Simulation summary

VP2O6 (C2/c) by r²SCAN+U => shear elastic modulus 41 GPa, Young's modulus 102 GPa